Calculated properties

## Ba2InAlSe5 [Cmc21]
r²SCAN+rVV10 results
elastic constant (C11): 88.7 GPa
elastic constant (C12): 36.6 GPa
elastic constant (C13): 28.5 GPa
elastic constant (C22): 41.2 GPa
elastic constant (C23): 36.2 GPa
elastic constant (C33): 61.8 GPa